Simulation summary

Q: What does optPBE-vdW give for monoclinic ordered RhI₂.₅Br₀.₅ in Cm, No. 8?
A: The unit cell volume is 533.7 Å³, the number of atoms in the cell is 16 and the volume per atom is 33.36 Å³.

Task: estimate the optB86b-vdW result for B2 TiCo in Pm-3m.
Answer: unit cell volume (Z = 1) 25.86 Å³ and volume per atom 12.93 Å³

Task: estimate the r²SCAN-L result for D03 Fe₃Ga.
Answer: unit cell volume 190.9 Å³ and number of formula units Z 4

Q: What does r²SCAN give for rhombohedral Ir1 La6 Rh2 Ru1 in R3, No. 146?
A: The unit cell volume (hexagonal axes, Z = 3) is 880.5 Å³.

Q: What does r²SCAN+rVV10 give for orthorhombic C₄H₄N₂O₂ in Pbca, No. 61?
A: The unit cell volume (48 atoms) is 460.8 Å³.

Task: estimate the PBE0 result for monoclinic Ge1 S1 Se1 in Cc, No. 9.
Answer: unit cell volume 319.4 Å³, number of formula units Z 4 and volume per atom 26.62 Å³

Task: estimate the HSE06 result for KNbSI4 in C2.
Answer: unit cell volume (Z = 2) 576.9 Å³

Q: What does r²SCAN+rVV10 give for Na3Tl3PbCl8 in R-3m?
A: The unit cell volume (hexagonal axes, Z = 3) is 1278 Å³.

Q: What does PBE give for rock-salt HfC?
A: The unit cell volume (Z = 4) is 99.84 Å³.

Task: estimate the PBEsol result for monoclinic Fe6 Ge1 La3 Si2 in C2/m, No. 12 (remark: doubtful: it relaxed to a cell whose proportions differ from the given one's by over 8%).
Answer: unit cell volume 430.7 Å³ and number of formula units Z 2

Task: estimate the rev-vdW-DF2 result for monoclinic Sb4 Se3 Te3 in C2/m, No. 12.
Answer: unit cell volume 627.1 Å³, number of formula units Z 2 and volume per atom 31.36 Å³

Task: estimate the r²SCAN result for trigonal Al1 Co1 Fe7 Nb3 in P3m1, No. 156.
Answer: unit cell volume 160.2 Å³ and number of formula units Z 1

Task: estimate the r²SCAN result for seifertite (SiO2) in Pbcn.
Answer: unit cell volume (12 atoms) 91.82 Å³

Task: estimate the PBEsol result for orthorhombic O4 Si1 Sn1 in C222₁, No. 20.
Answer: unit cell volume 389.9 Å³ and number of formula units Z 4

Task: estimate the LDA result for rhombohedral K1 S2 Y1 in R3̄m, No. 166.
Answer: unit cell volume (hexagonal axes, 12 atoms) 289.9 Å³

Q: What does HSE06 give for orthorhombic Cu1 In3 Y1 in Fmm2, No. 42?
A: The unit cell volume is 455.6 Å³ and the number of atoms in the cell is 20.

Task: estimate the r²SCAN result for trigonal S38 Ta6 Ti1 V12 W1 in P3, No. 143.
Answer: unit cell volume 1119 Å³ and number of atoms in the cell 58

Q: What does r²SCAN give for orthorhombic Mn2 O5 Sr2 in Pbam, No. 55?
A: The unit cell volume is 224.3 Å³ and the number of formula units Z is 2.

Task: estimate the TPSS result for SnCu in R-3m.
Answer: unit cell volume (hexagonal axes, Z = 3) 111.1 Å³

Q: What does rev-vdW-DF2 give for monoclinic F6 Sr1 Te1 in C2/m, No. 12?
A: The unit cell volume (Z = 2) is 369.4 Å³ and the volume per atom is 23.09 Å³.

Task: estimate the PET-OMat-S (machine-learned potential) result for hexagonal Co6 Ge1 Mg1 Si5 in P6̄m2, No. 187.
Answer: unit cell volume 157.8 Å³ and number of atoms in the cell 13

Task: estimate the r²SCAN result for hexagonal La1 Mg3 P3 in P6₃/mmc, No. 194.
Answer: unit cell volume (Z = 2) 330.1 Å³ and volume per atom 23.58 Å³

Task: estimate the MACE-MPA-0 (machine-learned potential) result for monoclinic Ca2 In1 O6 Sb1 in C2/m, No. 12.
Answer: unit cell volume 262.5 Å³, number of atoms in the cell 20 and volume per atom 13.13 Å³

Q: What does BEEF-vdW give for tetragonal ordered PbS₀.₂₅Se₀.₅Te₀.₂₅ in P4/mmm, No. 123?
A: The unit cell volume (8 atoms) is 253.3 Å³.

Task: estimate the r²SCAN+rVV10 result for cubic BaFeO₃.
Answer: unit cell volume 60.46 Å³, number of atoms in the cell 5 and volume per atom 12.09 Å³

Task: estimate the SOGGA11 result for rhombohedral As1 Ga2 In3 N4 in R3m, No. 160.
Answer: unit cell volume (hexagonal axes) 482.7 Å³ and number of atoms in the cell 30

Q: What does MACE-MPA-0 (machine-learned potential) give for hexagonal Al1 In1 O5 Zn2 in P6₃/mmc, No. 194?
A: The unit cell volume is 213.7 Å³ and the number of formula units Z is 2.

Task: estimate the AM05 result for cubic Br3 Mo1 in Pm3̄m, No. 221 (remark: not the ground state).
Answer: unit cell volume (Z = 1) 127.2 Å³ and volume per atom 31.80 Å³

Task: estimate the r²SCAN+rVV10 result for Ni3S4 in Fd-3m.
Answer: unit cell volume (56 atoms) 825.4 Å³

Q: What does r²SCAN give for La3RhAu5 in Amm2?
A: The unit cell volume is 434.3 Å³ and the number of atoms in the cell is 18.

Task: estimate the MACE-MPA-0 (machine-learned potential) result for tetragonal Ca1 Ge2 Mn2 in I4/mmm, No. 139.
Answer: unit cell volume (10 atoms) 175.1 Å³

Task: estimate the r²SCAN result for trigonal Hf2 In2 N1 in P3̄m1, No. 164.
Answer: unit cell volume 278.1 Å³ and number of formula units Z 3